Calculations on O11U2V2 (P21/c, no. 14) with r²SCAN yield an elastic constant C11 of 25.1 GPa, an elastic constant C12 of 30.4 GPa, an elastic constant C13 of 37.8 GPa, an elastic constant C22 of 175 GPa, an elastic constant C23 of 58.2 GPa and an elastic constant C33 of 114 GPa.
With r²SCAN, we obtain for Zr4GeSb (P4/mcc) an elastic constant C11 of 215 GPa, an elastic constant C12 of 73.0 GPa, an elastic constant C13 of 68.9 GPa, an elastic constant C33 of 228 GPa, an elastic constant C44 of 97.2 GPa and an elastic constant C66 of 68.7 GPa.
With r²SCAN, we obtain for C2Fe2Y (I4/mmm, no. 139) an elastic constant C11 of 351 GPa, an elastic constant C12 of 95.5 GPa, an elastic constant C13 of 120 GPa, an elastic constant C33 of 240 GPa, an elastic constant C44 of 63.4 GPa and an elastic constant C66 of 183 GPa.
With r²SCAN, we obtain for V2Te3 (P-1) an elastic constant C45 of -2.0 GPa and an elastic constant C56 of 1.1 GPa.